First-principles data

Calculations on CdAt2 (P42/nmc) with HSE06+D3 yield a unit cell volume of 271.8 Å³, a number of formula units Z of 2 and a volume per atom of 45.30 Å³.
With DFT (r2SCAN), we obtain for orthorhombic Ru₂WTa₃ (Imma, #74) a unit cell volume (24 atoms) of 385.0 Å³ and a volume per atom of 16.04 Å³.
With DFT (PBEsol), we obtain for orthorhombic triiron boride a volume of the unit cell (16 atoms) of 148.2 Å³.
With DFT (PBEsol), we obtain for cubic Sc₃SiC (Pm-3m, #221) a conventional cell volume (Z = 1) of 84.06 Å³ and a volume per atom of 16.81 Å³.
With DFT (r2SCAN), we obtain for wurtzite GaP (P63mc) a unit cell volume of 82.22 Å³ and a number of atoms in the cell of 4.
With DFT (r2SCAN), we obtain for tetragonal B₂NP (P-4m2, #115) a unit-cell volume of 68.90 Å³, a number of atoms in the cell of 8 and a volume per atom of 8.612 Å³.
Calculations on monoclinic C₆H₃Cl₃ (C2/c, #15) with HSE06+D3 yield a cell volume of 732.7 Å³ and a number of formula units Z of 4.
With r2SCAN+rVV10, we obtain for Co2HfNb4Se12 (C2/m) a unit-cell volume of 833.0 Å³ and a number of atoms in the cell of 38.